Calculated properties

| Formula | Symmetry | System | Functional | Remark | Result |
|---|---|---|---|---|---|
| TiFe2Co3 | Cmmm | - | r2SCAN meta-GGA | - | N(E<sub>F</sub>) 0.33 per eV per atom |
| Au1 N1 Ti3 | No. 221 | +1% biaxial strain parallel to (001) | r2SCAN meta-GGA | - | DOS within ~0.2 eV of E<sub>F</sub> 0.645 states/eV per atom; degree of spin polarisation around E<sub>F</sub> 50.64 %; highest spin moment of any atom 0.298 μB; E<sub>strain</sub> 0.795 meV/atom; mean in-plane normal stress in the tension-positive convention 2.284 GPa |
| rhombohedral perovskite LAO | - | Sr<sub>La</sub>–V<sub>La</sub> pair | HSE06 hybrid DFT | Sr_La–v_La(0) has rearranged away from the named sites; the host may rearrange around Sr_La–v_La(0) | defect magnetic moment μ in the q = 0 state 0 μB |
| La<sub>2</sub>Rh<sub>3</sub>InAs<sub>4</sub> | P-4m2 | - | r2SCAN meta-GGA | - | average QTAIM atomic volume of La 21.6 Å³; average QTAIM atomic volume of Rh 19.4 Å³; average QTAIM atomic volume of In 18.8 Å³; average QTAIM atomic volume of As 19.6 Å³ |